Simulation summary

Task: estimate the HSE06 + SOC result for conduction-band electrons in SrCa8Sb6 [R-3, no. 148].
Answer: S (300 K, doping 1e+18 cm⁻³) -531 uV/K, S (300 K, doping 1e+19 cm⁻³) -335 uV/K, S (300 K, doping 1e+20 cm⁻³) -161 uV/K and S (300 K, doping 1e+21 cm⁻³) -44 uV/K

Q: What does r2SCAN + SOC give for Sc2CoPtC [P4/mmm, no. 123]?
A: The spin contribution to the magnetization is 0.19 T.

Q: What does DFT-HSE06 give for double perovskite Sr2YIrO6 [P21/c, no. 14]?
A: The calculated E_gap is 0.89 eV.

Q: What does DFT-r2SCAN give for TaMo3 [P21/m, no. 11]?
A: The average partial charge on tantalum by Bader partitioning is 0.61 e and the average partial charge on molybdenum by Bader partitioning is -0.20 e.

Q: What does r2SCAN+rVV10 give for Cu3NbTe2Se2 [Cmm2, no. 35] (300 K)?
A: The frequency below which phonons contribute 50% of κ_L in 100 nm grains is 45 1/cm and the frequency below which phonons contribute 90% of κ_L in 100 nm grains is 80 1/cm.

Q: What does DFT-HSE06 give for ordered Mg0.5Hg0.5Te [I-42d, no. 122]?
A: The calculated smallest direct gap is 1.63 eV.

Q: What does r2SCAN+rVV10 give for NaTcH2Cl8 [C2/m]?
A: The calculated band gap E_g of the nonmetallic spin channel is 1.62 eV.

Task: estimate the r2SCAN+U result for Fe2InO4 [Cm].
Answer: energy above the convex hull 61 meV atom⁻¹ and crystal density 5.83 g/cm3

Q: What does r2SCAN+rVV10 give for cubic Au (100) on top of tetragonal InGaP2 (001) [zincblende (100)], fit 4?
A: The shortest nearest-neighbour distance across the interface is 2.46 Å and the dipole potential step across the interface is 0.481 eV.

Q: What does DFT-r2SCAN give for Y6NiGe2 [P-62m, no. 189]?
A: The Drude plasma energy ħΩ_p is 1.74 eV, the rms electron group velocity at E_F is 1.82 ×10⁵ m/s, the ρ_0λ product is 35.3 ×10⁻¹⁶ Ω m², the minimum plasma frequency is 1.23 eV, the largest principal plasma frequency is 2.46 eV and the ρ × λ (best axis) is 19.7 ×10⁻¹⁶ Ω m².

Task: estimate the BEEF-vdW result for CuInGa4O8 [F-43m] (remark: doubtful: it includes the strain energy of another functional's geometry).
Answer: formation energy from the elements -1.60 eV/atom

Q: What does DFT-r2SCAN give for Cu3PSe2S2 [Pmn21, no. 31]?
A: The u_rms(Cu) along a at 298 K is 0.133 Å, the r.m.s. amplitude of vibration of copper parallel to the b axis at 298 K is 0.121 Å, the rms thermal displacement of Cu atoms parallel to c at 298 K is 0.116 Å, the u_rms(P) along a at 298 K is 0.086 Å, the r.m.s. amplitude of vibration of phosphorus parallel to the b axis at 298 K is 0.083 Å and the rms thermal displacement of P atoms parallel to c at 298 K is 0.080 Å.

Q: What does HSE06+D3 give for t-selenium (-1.5% isotropic strain within the (10-10) plane)?
A: The lowest zone-center optical phonon frequency (negative if imaginary) is 87.85 1/cm.

Task: estimate the DFT-r2SCAN result for Ba2Cu3ZnF14 [C2/c, no. 15].
Answer: n-type DOS effective mass 13 mₑ, conduction-band effective DOS at 300 K 1.2e+21 cm^-3, spacing of the two lowest conduction bands in the spin channel of the CBM 0.00 eV, valence band DOS mass 19 mₑ, effective density of states in the valence band at 300 K 2e+21 cm^-3 and separation of the two highest valence bands in the VBM spin channel 0.00 eV

Task: estimate the HISS result for Y3Lu3Ru4Ni2 [I4/mmm].
Answer: calculated E_gap 0.00 eV

Task: estimate the r2SCAN+D3(BJ) result for Bi4O2S2TeSe [Cm].
Answer: lowest zone-center optical phonon frequency (negative if imaginary) 36.40 1/cm